Simulation summary

magnesium mercury beryllium telluride MgHg2BeTe4 [P-4m2, tetragonal] / DFT-r2SCAN / volume of the unit cell: 252.0 Å³ / number of formula units Z: 1
Y4Ga2N [I4/mmm] / DFT-HSE06 / volume of the unit cell: 327.1 Å³ / number of formula units Z: 2 / volume per atom: 23.37 Å³
intermetallic MnNi3 [P63/mmc, hexagonal] / DFT-r2SCAN / unit cell volume (8 atoms): 90.08 Å³
CaNaAuGeS4 [C2, monoclinic] / DFT-r2SCAN / conventional cell volume: 377.7 Å³ / number of atoms in the cell: 16
barium magnesium zirconium selenide BaMgZrSe4 [P4/nbm, tetragonal] / BEEF-vdW / cell volume V: 469.2 Å³ / number of atoms in the cell: 14
Li3Ag6Au2 [C2/m] / DFT-PBEsol / volume of the conventional unit cell: 350.9 Å³ / number of atoms in the cell: 22 / volume per atom: 15.95 Å³
Hf2TiB6 [P6/mmm] / DFT-r2SCAN / unit cell volume (9 atoms): 84.87 Å³
LaScSe2O2 [Aea2, orthorhombic] / DFT-HSE06 / unit cell volume: 447.6 Å³ / number of atoms in the cell: 24
lithium thallium bismuth oxide Li2TlBiO4 [I-42m, tetragonal] / DFT-HSE06 / cell volume (16 atoms): 212.1 Å³
scandium hafnium tantalum carbide Sc2HfTaC4 [P2/m, monoclinic] / DFT-r2SCAN / unit-cell volume (8 atoms): 97.04 Å³
ZrRh [Pm-3m] / vdW-DF-cx / unit-cell volume (Z = 1): 34.72 Å³
Fe7Sn4 [P-6m2] / PET-OMat-S (machine-learned potential) / unit cell volume: 172.2 Å³ / number of formula units Z: 1